MACE-MPA-0 (machine-learned potential) predicts that LaCuS$_{2}$ [P3m1] (shear strain of +0.75% between the [0001] and [1$\bar{1}$00] directions) has a lowest optical phonon frequency at Γ (imaginary shown as negative) of 54.67 cm⁻¹.
PET-MAD-S 1.6 (machine-learned potential) gives LiAlS$_{2}$ [R$\bar{3}$m] a lowest optical phonon frequency at Γ (imaginary shown as negative) of -140.4 cm⁻¹.
PBEsol gives SiGe [P2$_{1}$] (-1% strain applied along the [100] axis) a lowest optical phonon frequency at Γ (imaginary shown as negative) of 62.27 cm⁻¹, a mean clamped-ion dielectric constant of 28.81 and a zero-frequency electronic refractive index (directional average) of 5.367.
PET-MAD-S 1.6 (machine-learned potential) gives Zr$_{2}$Al [P6$_{3}$/mmc] (lattice fixed to that of Ti$_{2}$Al) a lowest optical phonon frequency at Γ (imaginary shown as negative) of 81.59 cm⁻¹.
PBEsol predicts that Cr$_{3}$Ge [Pm$\bar{3}$n] (-4.5% biaxial strain parallel to (111)) has a lowest optical phonon frequency at Γ (imaginary shown as negative) of 170.2 cm⁻¹.
PBEsol gives Cs5CuO2Te [P4/mmm] (at 1 GPa) a lowest optical phonon frequency at Γ (imaginary shown as negative) of 31.51 cm⁻¹.
PBEsol gives BeZn$_{4}$S$_{3}$Te$_{2}$ [R3m] (+2% biaxial strain parallel to (10$\bar{1}$0)) a lowest optical phonon frequency at Γ (imaginary shown as negative) of 33.98 cm⁻¹.
MACE-MPA-0 (machine-learned potential) predicts that Nb$_{6}$IrNi [Pm$\bar{3}$] has a lowest optical phonon frequency at Γ (imaginary shown as negative) of 76.27 cm⁻¹.